BEEF-vdW gives SnFe₃Ge₂ [P6/mmm] a unit cell volume of 94.14 Å³ and a number of formula units Z of 1.
r2SCAN gives Hf4MoPd [P4/mmm] a unit cell volume of 115.5 Å³ and a number of atoms in the cell of 6.